DFT results

NbNi9Ga2 (P4/mmm) / r2SCAN / site moments (Nb): -0.03 μB
A-type Eu2O3 / r2SCAN / site moments (Eu): 5.95 μB
RbNaPaS3 (P21/m) / r2SCAN+rVV10 / site moments (Pa): 0.89 μB
Ti2VCo (Fm-3m) / r2SCAN / site moments (Ti): 0.11 μB / site moments (V): 1.97 μB / site moments (Co): -0.94 μB
Ca2LaAu (Cmcm) / r2SCAN / site moments (La): 0.07 μB
CoNi8Cu2 (C2/m) / r2SCAN / site moments (Co): 2.06 μB
Co8Rh (I4/mmm) / r2SCAN / site moments (Rh): 0.85 μB
Co5NiPt6 (Immm) / r2SCAN / site moments (Ni): 0.98 μB